monoclinic BaSrVS4 (space group P21/m)
functional: r2SCAN+rVV10
vibrational entropy (50 K): 33.6 J/(mol K)
vibrational entropy (100 K): 91.7 J/(mol K)
vibrational entropy (200 K): 181.3 J/(mol K)
vibrational entropy (298 K): 242.2 J/(mol K)
vibrational entropy (600 K): 359.1 J/(mol K)
vibrational entropy (1000 K): 446.6 J/(mol K)

triclinic BaAl2SiS6 (space group P1)
functional: r²SCAN
vibrational entropy (50 K): 33 J/(mol K)
vibrational entropy (100 K): 91 J/(mol K)
vibrational entropy (200 K): 193 J/(mol K)
vibrational entropy (298 K): 271 J/(mol K)
vibrational entropy (600 K): 430 J/(mol K)
vibrational entropy (1000 K): 554 J/(mol K)

monoclinic Ba6Te5S (space group C2/m)
functional: r2SCAN+rVV10
vibrational entropy (50 K): 115 J/(mol K)
vibrational entropy (100 K): 271 J/(mol K)
vibrational entropy (200 K): 462 J/(mol K)
vibrational entropy (298 K): 578 J/(mol K)
vibrational entropy (600 K): 786 J/(mol K)
vibrational entropy (1000 K): 938 J/(mol K)

triclinic Ba2PN3 (space group P-1)
functional: r²SCAN
vibrational entropy (50 K): 19.2 J/(mol K)
vibrational entropy (100 K): 52.8 J/(mol K)
vibrational entropy (200 K): 106.2 J/(mol K)
vibrational entropy (298 K): 147.0 J/(mol K)
vibrational entropy (600 K): 235.2 J/(mol K)
vibrational entropy (1000 K): 307.2 J/(mol K)

orthorhombic Ga2Al2Sb2O9 (space group Pbam)
functional: r²SCAN
vibrational entropy (50 K): 16 J/(mol K)
vibrational entropy (100 K): 63 J/(mol K)
vibrational entropy (200 K): 170 J/(mol K)
vibrational entropy (298 K): 266 J/(mol K)
vibrational entropy (600 K): 483 J/(mol K)
vibrational entropy (1000 K): 663 J/(mol K)

monoclinic HfTiO4 (space group P2/c)
functional: r²SCAN
vibrational entropy (50 K): 5.4 J/(mol K)
vibrational entropy (100 K): 22.2 J/(mol K)
vibrational entropy (200 K): 64.2 J/(mol K)
vibrational entropy (298 K): 103.2 J/(mol K)
vibrational entropy (600 K): 191.4 J/(mol K)
vibrational entropy (1000 K): 263.4 J/(mol K)

gugiaite (Ca2BeSi2O7)
functional: r²SCAN
vibrational entropy (50 K): 7 J/(mol K)
vibrational entropy (100 K): 37 J/(mol K)
vibrational entropy (200 K): 110 J/(mol K)
vibrational entropy (298 K): 179 J/(mol K)
vibrational entropy (600 K): 341 J/(mol K)
vibrational entropy (1000 K): 480 J/(mol K)

orthorhombic YPd (space group Cmcm)
functional: r²SCAN
vibrational entropy (50 K): 12.0 J/(mol K)
vibrational entropy (100 K): 34.4 J/(mol K)
vibrational entropy (200 K): 64.8 J/(mol K)
vibrational entropy (298 K): 84.0 J/(mol K)
vibrational entropy (600 K): 118.4 J/(mol K)
vibrational entropy (1000 K): 143.8 J/(mol K)

tetragonal Ba2MnTaO6 (space group I4/mmm)
functional: r2SCAN+U
vibrational entropy (50 K): 17 J/(mol K)
vibrational entropy (100 K): 62 J/(mol K)
vibrational entropy (200 K): 155 J/(mol K)
vibrational entropy (298 K): 230 J/(mol K)
vibrational entropy (600 K): 385 J/(mol K)
vibrational entropy (1000 K): 508 J/(mol K)

orthorhombic Mn3Pd5 (space group Cmmm)
functional: r²SCAN
vibrational entropy (50 K): 24.8 J/(mol K)
vibrational entropy (100 K): 92.8 J/(mol K)
vibrational entropy (200 K): 204.8 J/(mol K)
vibrational entropy (298 K): 279.2 J/(mol K)
vibrational entropy (600 K): 414.4 J/(mol K)
vibrational entropy (1000 K): 516.0 J/(mol K)

C2H8Li2N8O8 (space group C2/c)
functional: r2SCAN+rVV10
vibrational entropy (50 K): 28 J/(mol K)
vibrational entropy (100 K): 95 J/(mol K)
vibrational entropy (200 K): 238 J/(mol K)
vibrational entropy (298 K): 361 J/(mol K)
vibrational entropy (600 K): 664 J/(mol K)
vibrational entropy (1000 K): 941 J/(mol K)

rhombohedral AuGaS2 (space group R-3m)
functional: r²SCAN
vibrational entropy (50 K): 23.2 J/(mol K)
vibrational entropy (100 K): 52.4 J/(mol K)
vibrational entropy (200 K): 100.0 J/(mol K)
vibrational entropy (298 K): 134.4 J/(mol K)
vibrational entropy (600 K): 200.0 J/(mol K)
vibrational entropy (1000 K): 250.4 J/(mol K)